Calculated properties

formula & space group & method & result \\
\hline
ZnGa2Te4 & P-42m & HSE06 & cell volume (Z = 1) 214.9 Å³ \\
LiAl7 & P-6m2 & LDA & cell volume 126.7 Å³; number of formula units Z 1 \\
Pt2AuSe6 & C2/m & r²SCAN+rVV10 & cell volume (18 atoms) 372.4 Å³ \\
Mn3AlAs3 & C222_1 & r²SCAN+rVV10 & cell volume (28 atoms) 590.0 Å³; volume per atom 21.07 Å³ \\
Ni3AuPb6 & C2/m & PET-OMat-S (machine-learned potential) & cell volume 466.9 Å³; number of formula units Z 2 \\
PbHgS2 & I4/mcm & r²SCAN+rVV10 & cell volume (Z = 4) 361.2 Å³ \\
AgCu2SbS4 & I-42m & r2SCAN & cell volume 333.4 Å³; number of formula units Z 2; volume per atom 20.84 Å³ \\
NbNiCd & F-43m & r2SCAN & cell volume (Z = 4) 210.8 Å³ \\